First-principles data

According to r2SCAN+D3(BJ), CsK₂AsO₄ (I4̄2m, No. 121) has a unit cell volume of 316.0 Å³ and a number of atoms in the cell of 16.